BaSrS12 (C2) / DFT (r2SCAN) / unit-cell volume 770.4 Å³ / number of formula units Z 2
PF3 (Pa-3) / HSE06+D3 / volume of the unit cell (Z = 8) 569.6 Å³
NaMgSb (P4/nmm) / CAM-B3LYP / volume of the conventional unit cell 161.3 Å³ / number of formula units Z 2
TaRu2Al (I-4m2, #119) / MACE-MPA-0 (machine-learned potential) / volume of the conventional unit cell (Z = 2) 119.0 Å³ / volume per atom 14.88 Å³